First-principles data

With hybrid DFT (HSE06), we obtain for ZnInPS (R3m, #160) a magnetic moment of 0.00 μB per formula unit.
Calculations on Ti₅CrRu₆ (Immm, #71) with DFT (r2SCAN) yield a magnetic moment of 2.26 μB per formula unit.
Calculations on ScNbSe₂ (P6₃/mmc, #194) with DFT (r2SCAN) yield a magnetic moment of 0.00 μB per formula unit.
Calculations on LiMgHf2Ge2 (P-4m2) with DFT-PBE yield a magnetic moment of 0.00 μB per formula unit.
With DFT-PBEsol, we obtain for CuCo (Pmma, #51) (remark: another spin order may be lower) a magnetic moment of 1.63 μB per formula unit.
Calculations on TiW₂B₄ (Immm, #71) with DFT-PBEsol yield a magnetic moment of 0.00 μB per formula unit.
With DFT-PBEsol, we obtain for Nd₂Ir₃Pt (R3̄m, #166) (remark: another spin order may be lower) a magnetic moment of 6.38 μB per formula unit.
Calculations on RuPt₂ (P6₃/mmc, #194) with DFT (r2SCAN) yield a magnetic moment of 0.00 μB per formula unit.
With DFT (r2SCAN), we obtain for YZrGe₂ (P2₁/m, #11) a magnetic moment of 0.00 μB per formula unit.
Calculations on NaCo₄Se₄ (Pmm2, #25) with DFT (r2SCAN) yield a magnetic moment of 0.00 μB per formula unit.
With DFT-PBEsol, we obtain for Ti₂Os (Cmcm, #63) a magnetic moment of 0.00 μB per formula unit.
Calculations on MnCo₂Pd₃Ni₉ (Cm, #8) with DFT-PBEsol (remark: another spin order may be lower) yield a magnetic moment of 12.97 μB per formula unit.
With r2SCAN+rVV10, we obtain for Tl₃OBr (P6₃/mmc, #194) a magnetic moment of 0.00 μB per formula unit.
With DFT (r2SCAN), we obtain for AgZn₂InPo₄ (I4̄, #82) a magnetic moment of 0.00 μB per formula unit.
With DFT (r2SCAN), we obtain for NbPS (Immm, #71) a magnetic moment of 0.00 μB per formula unit.
With DFT (r2SCAN), we obtain for AgZn₆AlTe₂S₆ (Pmn2₁, #31) a magnetic moment of 0.00 μB per formula unit.